{"compound": "Sc3TeS", "space_group": "P21/m", "method": "r²SCAN", "cell volume [Å³]": 212.0, "number of atoms in the cell": 10}
{"compound": "titanium", "space_group": "Fm-3m", "method": "GGA-PBE", "cell volume [Å³]": 69.27, "number of atoms in the cell": 4}